amorphous Zr42Al30Hf28 oxynitride with 10% N by r2SCAN+rVV10 (remark: a learned potential made the glass) → density d 6.28 g/cm³
β-Al0.75In0.5Ga0.75O3–β-Al0.25Ga1.75O3 heterointerface, pseudomorphic on β-Al0.25Ga1.75O3(001) by a dielectric-dependent hybrid+SOC (remark: this method failed a lab check: barrier for holes) → valence band offset ΔE_v (positive if lower in the second layer) 0.141 eV
a-Te82Sb18 by r2SCAN with HSE06's shift → refractive index at 1550 nm 4.996
CaYS2, (110) film, approximately 11 Å thick, {100} in cubic notation, with strontium replacing the outermost calcium by PBEsol → average nearest-neighbor distance ⟨d_NN⟩ 2.706 angstrom, thickness between the outermost atoms 8.557 angstrom, distance from a substituted site to the nearest host atom in the film 2.759 angstrom
orthorhombic Sr3Ag3Ga8 [Immm] by r²SCAN → modulus of rigidity (G) 35.7 GPa, E-modulus 89.4 GPa, Poisson ratio 0.25, ρ_calc 6.50 g/cm³, B 60.3 GPa, universal anisotropy factor A_U 0.54
CuAlGeS4 [I-4], Cu vacancy by HSE06 → (-1/0) thermodynamic transition level above the valence band edge 0.24 eV, (-1/0) thermodynamic transition level below the conduction band edge 2.73 eV
chalcopyrite cadmium germanium arsenide [I-42d], lithium-for-cadmium substitution (Li_Cd), substitution level 1/8 by PET-OMAD-S (machine-learned potential) → ΔE_sub -0.47 eV
orthorhombic Rb2VCl3F [Immm], +2.4% uniaxial strain parallel to [001] by r²SCAN (remark: not the ground state) → volume 25.7 Å³/atom
tetragonal Li2AcUF8 [I-4] by r2SCAN+U → Bader volume averaged over Li sites 3.1 Å3, Bader volume averaged over Ac sites 20.6 Å3, Bader volume averaged over U sites 18.7 Å3, Bader volume averaged over F sites 15.6 Å3
monoclinic NiPtS4 [C2/m] by r2SCAN+rVV10 → Ni 3d PDOS at E_F (states/eV/Ni atom) 0.40, Pt 5d PDOS at E_F (states/eV/Pt atom) 0.046, S 3p PDOS at E_F (states/eV/S atom) 0.23
GaN (0001)/RhIn interface by r2SCAN with HSE06 band edges (remark: this method failed its lab check) → n-type Schottky barrier height 0.81 eV, p-type Schottky barrier height 2.34 eV
monoclinic Cu3Ga3Te4Se2 [C2], interstitial hydrogen (H_i), at the defect's most favorable μ limit by r2SCAN+rVV10 with HSE06 band edges → defect formation energy at the valence band maximum (q = +1) 1.27 eV, defect formation energy at the valence band maximum (q = -1) 2.58 eV
Rh2TiIn [P4/mmm] by r²SCAN → Bader volume averaged over Rh sites 18.8 Å3, Bader volume averaged over Ti sites 9.0 Å3, Bader volume averaged over In sites 16.1 Å3
monoclinic germanium monosulfide (GeS) [P2_1/m] by r2SCAN+rVV10 → electric field gradient (EFG) V_zz at germanium nuclei -8.46 ×10²¹ V/m², asymmetry parameter of the electric field gradient at Ge 0.53, unsigned quadrupole coupling constant (QCC) of Ge 40.1 MHz, Ge NQR frequency ν_NQR (highest line) 6.53 MHz, electric field gradient (EFG) V_zz at sulfur nuclei -3.42 ×10²¹ V/m², asymmetry parameter of the electric field gradient at S 0.81
cubic carbon diselenide (CSe2) [Pa-3], at a pressure of 1.5 GPa by MS-PBEl → conduction-band effective mass 1.57 m_0
orthorhombic lead chloride, (001) surface plane, Cl termination above Pb, from the bulk band edges by HSE06 → surface electron affinity χ 2.54 eV
trigonal CaZn2Bi2 [P-3m1], (11-20) surface plane, film thickness 9.1 Å by HSE06 (remark: doubtful: it includes the strain energy of another functional's geometry) → surface energy 0.39 J/m^2
tetragonal SrRhGa [P4/nmm], -1.5% isotropic strain within the (001) plane by HSE06 → lowest q = 0 optical phonon frequency ν_opt (minus sign if imaginary) 91.99 cm⁻¹
tetragonal Ag2Cu3Zn [P4/mmm] by r2SCAN+rVV10 → volume 13.5 Å³/atom
trigonal Mg2SBr2 [P-3m1] by r2SCAN+rVV10 → first-neighbor distance r(Mg–S) 2.63 angstrom, first-neighbor distance r(Mg–Br) 2.65 angstrom
orthorhombic La2PdZn3 [Pmm2] by r²SCAN → La 5d electron count per atom (filled states) 2.5, centroid of the occupied La 5d PDOS (E_F = 0) -2.03 eV, La 4f electron count per atom (filled states) 0.2, centroid of the occupied La 4f PDOS (E_F = 0) -1.48 eV, Pd 4d electron count per atom (filled states) 9.3, centroid of the occupied Pd 4d PDOS (E_F = 0) -3.25 eV
ZrTi2Fe9 [R-3m] by r²SCAN → mean Bader charge on zirconium atoms 1.60 e, mean Bader charge on titanium atoms 1.28 e, mean Bader charge on iron atoms -0.46 e
tetragonal lead titanate, native lead interstitial (Pb_i) by HSE06 (remark: further charges may be stable) → (+3/+4) thermodynamic transition level above the valence band edge 1.12 eV, (+3/+4) thermodynamic transition level below the conduction band edge 2.00 eV, (+2/+3) thermodynamic transition level above the valence band edge 1.37 eV, (+2/+3) thermodynamic transition level below the conduction band edge 1.76 eV
tetragonal Mn3FeCo4 [I4/mmm] by PBEsol+DMFT → max. long-lived d moment (PM state) 1.531 μB, max. instantaneous d moment 2.500 μB, QP mass enhancement 2.571